First-principles data

LDA gives a sheet of BN (P-6m2) (2 layers) a cleavage energy E_cl of 0.16 J/m^2.

LDA gives a sheet of C (R-3m) (3 layers) a cleavage energy E_cl of 0.10 J/m^2.